Computed values

r2SCAN gives Ca2PdAu (Fm-3m, cubic) a Pd 4d orbital occupancy per atom of 9.7, a band center ε_4d − EF of occupied Pd states of -2.76 eV, an Au 5d orbital occupancy per atom of 9.8 and a band center ε_5d − EF of occupied Au states of -4.93 eV.